DFT results

Formula; Symmetry; Method; Result
MnLi2Br4; Cmmm, no. 65; r2SCAN+U; "electrons per atom (filled shells, Mn 3d) 5.2; band centre from the valence band top (filled shells, Mn 3d) -3.18 eV; electrons per atom (filled shells, Br 4p) 5.7; band centre from the valence band top (filled shells, Br 4p) -2.06 eV"
Tl4Y3UTe8; R-3m; r2SCAN+rVV10; "electrons per atom (filled shells, Tl 6s) 1.9; band centre from the valence band top (filled shells, Tl 6s) -5.55 eV; electrons per atom (filled shells, Tl 6p) 1.0; electrons per atom (filled shells, Y 4d) 1.8; electrons per atom (filled shells, U 6d) 2.1; electrons per atom (filled shells, U 5f) 3.2"
La6Ge2Se3S; C2/m, no. 12; r2SCAN+rVV10; "electrons per atom (filled shells, La 5d) 2.0; electrons per atom (filled shells, La 4f) 0.2; band centre from the Fermi level (filled shells, La 4f) -2.09 eV; electrons per atom (filled shells, Ge 4s) 1.3; band centre from the Fermi level (filled shells, Ge 4s) -7.62 eV; electrons per atom (filled shells, Ge 4p) 3.0"
Au2ZnGa2; P-3m1; DFT-r2SCAN; "electrons per atom (filled shells, Au 5d) 9.6; band centre from the Fermi level (filled shells, Au 5d) -5.84 eV; electrons per atom (filled shells, Zn 3d) 10; band centre from the Fermi level (filled shells, Zn 3d) -8.12 eV; electrons per atom (filled shells, Ga 4s) 1.3; band centre from the Fermi level (filled shells, Ga 4s) -6.90 eV"